We ran DFT-HSE06 on AgBa₄Cu₃F₄S₄ (P4̄2m) and found that its calculated E_gap is 2.81 eV.
When TiCrB4 (P6/mmm) is calculated with DFT-r2SCAN, the mean atomic volume is 8.2 Å³ per atom.
We ran DFT-r2SCAN on Al₉LaNi₂ (P6/mmm) and found that its colour parameter L* is 85, its CIE a* is -2, its color parameter b* is 2 and its chroma (C*_ab) is 3.
When CuInNi₂ (P4/mmm) is calculated with WC (remark: doubtful), the mean Fermi speed is 4.044 10⁵ m/s.
When hole-type charge carriers in Mg₂N₄WZn (I4̄2m) is calculated with r2SCAN+SOC, the thermoelectric power (TEP) at 600 K with doping of 1e+18 per cubic centimetre is 772 μV/K, the thermoelectric power (TEP) at 600 K with doping of 1e+19 per cubic centimetre is 573 μV/K, the thermoelectric power (TEP) at 600 K with doping of 1e+20 per cubic centimetre is 376 μV/K and the thermoelectric power (TEP) at 600 K with doping of 1e+21 per cubic centimetre is 188 μV/K.
When Rb2InLuS4 (P2/m) (on the lattice of Rb2InScS4) is calculated with DFT-r2SCAN (remark: without LO-TO splitting), the highest-frequency Γ mode without LO–TO splitting is 301 cm⁻¹.
When sulfur incorporated on the nitrogen sublattice complexed with zirconium incorporated on the aluminum sublattice in AlN is calculated with DFT-HSE06, the association energy (S_N• + Zr_Al• -> (S_N-Zr_Al)••, energy released on pairing) is -0.74 eV, the association energy (S_N• + Zr_Al× -> (S_N-Zr_Al)•, energy released on pairing) is 0.38 eV, the association energy (S_N• + Zr_Al′ -> (S_N-Zr_Al)×, energy released on pairing) is 1.27 eV and the association energy (S_N× + Zr_Al′ -> (S_N-Zr_Al)′, energy released on pairing) is 1.02 eV.
When monoclinic O₄WZn is calculated with r2SCAN+rVV10, the work of adhesion to Ag(001) (r2SCAN+rVV10) is 0.68 J m-2.
When FeNa₃S₃ (P2₁/c) is calculated with DFT-r2SCAN, the C11 is 47.1 GPa, the C12 is 16.1 GPa, the C13 is 21.7 GPa, the C22 is 50.0 GPa, the C23 is 21.2 GPa and the C33 is 50.9 GPa.
When Sr3Zn3Te2O12 (Ia-3d) is calculated with DFT-HSE06, the calculated lowest direct bandgap is 4.14 eV.
We ran r2SCAN+D3(BJ) on tantalum incorporated on the germanium sublattice (site 2 of 3) in Ge₄Ir (P3₁21) (1 in every 24 substituted) and found that its electronic density of states near the Fermi level (within about 0.4 eV) is 0.210 states/eV per atom.
When La2Ru3PtGe4 (P-4m2) is calculated with DFT-r2SCAN (remark: metallic, and in good metals electrons carry most of the heat), the Pugh ratio (K/G) is 1.74, the longitudinal elastic wave velocity (v_l) is 4.87 km s⁻¹, the transverse sound velocity is 2.78 km s⁻¹, the average elastic wave velocity v_m is 3.09 km s⁻¹, the θ_D is 345 K and the minimum lattice contribution to the thermal conductivity is 0.82 W/m·K.
We ran r2SCAN+rVV10 on BiMnSe2I (C2/m) and found that its net spin moment is 0.00 μB/atom.
We ran HSE06+SOC on conduction-band electrons in Ba₂GeS₂Se₂ (P2₁/m) and found that its maximum S²σ/τ at 300 K is 4.2 ×10¹⁰ W/(m K² s), its maximum S²σ/τ at 600 K is 12 ×10¹⁰ W/(m K² s) and its maximum S²σ/τ at 900 K is 20 ×10¹⁰ W/(m K² s).
When CuScSrTe₃ (Cmcm) is calculated with DFT-PBEsol, the ΔE_f is -1.12 eV per atom.
We ran MACE-MPA-0 (machine-learned potential) on BeTe₂Zn (Pm) (Pm chemical order, 50% hetero-pairs) and found that its ΔE_f is -0.42 eV per atom.
We ran DFT-r2SCAN on GaMnNd₃S₇ (P6₃) (remark: without LO-TO splitting) and found that its highest-frequency Γ mode without LO–TO splitting is 382 cm⁻¹.
When Au₅Cs₈H (I4̄) is calculated with DFT-r2SCAN, the total DOS at the Fermi energy calculated with SOC is 0.92 per eV per atom.
When Th2SiS (I41/amd) is calculated with Eliashberg theory (on r2SCAN's linear response, with PBEsol's spin-orbit correction), the Sommerfeld coefficient γ (r2SCAN, SOC-corrected where applicable) is 8.23 mJ/(mol K²), the superconducting transition temperature from anisotropic Eliashberg theory in r2SCAN, including any correction for spin-orbit coupling is 0.2 K, the λ is 0.38, the isotropic Eliashberg T_c is 0.0 K, the λ⟨ω²⟩ (r2SCAN, with any SOC correction) is 151 meV² and the ω_log (r2SCAN, with any SOC correction) is 14.2 meV.
We ran DFT-HSE06 on CuHfZn (Immm) and found that its electronic density of states near the Fermi level (within about 0.2 eV) is 0.602 states/eV per atom.
We ran DFT-r2SCAN on the (121̄) surface plane of AsP₄Y (P2₁/m) and found that its surface energy σ is 0.82 J m-2.
We ran HSE06+SOC on conduction-band electrons in IrO₉P₃ (P1̄) and found that its maximum S²σ/τ at 300 K is 6.8 ×10¹⁰ W/(m K² s).
When C₂PTa₃ (R3m) is calculated with DFT-r2SCAN, the shear elastic modulus is 186 GPa and the Young modulus is 459 GPa.
We ran DFT-HSE06 on a random solid solution of BN₀.₉₂₃As₀.₀₇₇ (F4̄3m) and found that its calculated E_gap is 3.86 eV.
When Ag₄CuO₈Pd₃ (C2/m) is calculated with r2SCAN+U, the net spin moment is 0.05 μB/atom.
When PtSi2 (Fm-3m) is calculated with DFT-PBEsol, the softest optical mode frequency at q = 0 (negative if unstable) is 254.6 cm⁻¹.
We ran r2SCAN+rVV10 on Pd₃Te₂(010) covered by Pd₂Ge(101̄0) and found that its smallest cross-interface atomic separation is 2.45 Å and its work function difference (Pd₂Ge minus Pd₃Te₂) is -0.05 eV.
We ran r2SCAN+rVV10 on non-crystalline (La₀.₅₄Al₀.₄₆)₂O₃ (remark: a learned potential made the glass) and found that its density d is 5.09 g/cm3.
We ran SCAN+rVV10 on LuRb₂S₄Sc (P3̄m1) and found that its calculated E_gap is 2.24 eV.
We ran DFT-HSE06 on Bi2Sn3Sb6 (R3m) and found that its electronic density of states near the Fermi level (within about 0.4 eV) is 0.297 states/eV per atom.
When Cr₂NiSe₄ (C2/m) is calculated with DFT-r2SCAN, the avg. on-site spring constant k of Ni is 75 N/m, the avg. on-site spring constant k of Cr is 155 N/m and the avg. on-site spring constant k of Se is 130 N/m.
We ran DFT-r2SCAN on IrSi₂Zr₂ (C2/m) and found that its imaginary part of the interband dielectric function at 3 eV is 15 and its imaginary part of the interband dielectric function at 5 eV is 10.